DFT results

Within r2SCAN+U, Ba$_3$Ti$_{20}$O$_{40}$ (C2/m) is found to have a cell volume of 1531 Å³ and a number of formula units Z of 2.

Within r2SCAN+U, Ba$_2$Cu$_2$IrO$_6$ (C2/m) is found to have a unit cell volume (22 atoms) of 313.3 Å³.

Within DFT (PBEsol), SnZn4Se5 (I-4m2) is found to have a unit cell volume of 496.0 Å³, a number of atoms in the cell of 20 and a volume per atom of 24.80 Å³.

Within DFT (PBEsol), WAl$_2$ (Fm$\bar{3}$m) is found to have a unit cell volume (12 atoms) of 221.7 Å³.

IrRuZnGa (F-43m) was studied in DFT (PBEsol), where its unit cell volume equals 214.6 Å³ and its number of formula units Z equals 4.

Within r2SCAN-L, Ni$_2$Ir$_4$GaAl (P4/mmm) (remark: doubtful) is found to have a conventional cell volume of 106.9 Å³ and a number of formula units Z of 1.

RhCu$_2$ (P$\bar{3}$m1) was studied in PET-MAD-S 1.6 (machine-learned potential), where its cell volume V (3 atoms) equals 37.19 Å³.

Within r2SCAN+rVV10, AsTe (P$\bar{3}$m1) is found to have a cell volume V of 320.9 Å³ and a number of atoms in the cell of 12.

zinc-blende boron monophosphide (F$\bar{4}$3m) was studied in PBE+D3(BJ), where its cell volume V equals 91.33 Å³ and its number of formula units Z equals 4.

Within PET-OMAD-S (machine-learned potential), rock-salt magnesium telluride is found to have a unit-cell volume (Z = 4) of 205.7 Å³ and a volume per atom of 25.71 Å³.

Within r2SCAN meta-GGA, Ta$_2$Ni (Fmmm) is found to have a cell volume V (12 atoms) of 184.7 Å³ and a volume per atom of 15.39 Å³.

MnAu$_5$ (Cmmm) was studied in DFT (PBEsol), where its unit cell volume equals 199.1 Å³, its number of atoms in the cell equals 12 and its volume per atom equals 16.59 Å³.

L12 MnPt3 (Pm-3m) was studied in PET-OMat-S (machine-learned potential), where its unit cell volume equals 60.36 Å³ and its number of atoms in the cell equals 4.

Na2InNpO6 (P21/c) was studied in r2SCAN meta-GGA, where its unit cell volume equals 258.6 Å³ and its number of atoms in the cell equals 20.

Within PET-OMAD-S (machine-learned potential), Au$_5$Cu$_2$ (C2/c) is found to have a volume of the unit cell (Z = 4) of 434.3 Å³.

AlHfBO$_5$ (C2/c) was studied in r2SCAN meta-GGA, where its unit cell volume equals 284.8 Å³ and its number of atoms in the cell equals 32.